Computed values

r2SCAN with HSE06 band edges gives N on Al's site in AlN [Fm-3m] an emission bandwidth at 300 K for electron capture by a center of charge -2 of 0.92 eV.
DFT-HSE06 predicts that N on O's site in α-Al2O3 [R-3c] has an emission bandwidth at 300 K for electron capture by a center of charge 0 of 0.89 eV.
r2SCAN with HSE06 band edges predicts that N_O in rhombohedral MgSn(BO3)2 [R-3] has a free-to-bound emission linewidth at 300 K (hole capture in charge state -1) of 0.81 eV.
r2SCAN with HSE06 band edges gives v_O in monoclinic Ba2LaBiO6 [C2/m] (Wyckoff position 4i (0.27, 0, 0.19)) (remark: further charges may be stable) a free-to-bound emission linewidth at 300 K (hole capture in charge state 0) of 0.58 eV.
r2SCAN with HSE06 band edges predicts that Be_B in dolomite-type CaSn(BO3)2 has an emission bandwidth at 300 K for electron capture by a center of charge 0 of 0.75 eV.
r2SCAN with HSE06 band edges predicts that N_O in tetragonal BaLa2ZnO5 [I4/mcm] (Wyckoff position 16l (0.15, 0.65, 0.37)) (remark: further charges may be stable) has an emission bandwidth at 300 K for electron capture by a center of charge 0 of 0.58 eV.
r2SCAN with HSE06 band edges predicts that Mg on Bi's site in BiMgVO5 [P21/c] has an emission bandwidth at 300 K for electron capture by a center of charge 0 of 0.70 eV.
r2SCAN with HSE06 band edges predicts that C_P in monoclinic KSi2P3 [C2/c] (site (0.15, 0.32, 0.82), multiplicity 8, Wyckoff letter f) (remark: further charges may be stable) has an emission bandwidth at 300 K for electron capture by a center of charge 0 of 0.36 eV.
r2SCAN with HSE06 band edges gives Al on Mg's site in La2MgNiO6 [R-3] (remark: further charges may be stable) a free-to-bound emission linewidth at 300 K (hole capture in charge state 0) of 0.48 eV.
r2SCAN+rVV10 with HSE06 band edges gives Al_Zn in orthorhombic ZnMoTeO6 [P2_12_12] (remark: further charges may be stable) a free-to-bound emission linewidth at 300 K (hole capture in charge state 0) of 0.66 eV.
r2SCAN with HSE06 band edges gives vanadium replacing scandium in trigonal CuScS2 [P3m1] an emission bandwidth at 300 K for electron capture by a center of charge 0 of 0.25 eV.
DFT-HSE06 predicts that W_Ta in corundum-type Mg4Ta2O9 (remark: further charges may be stable) has a free-to-bound emission linewidth at 300 K (hole capture in charge state 0) of 0.79 eV.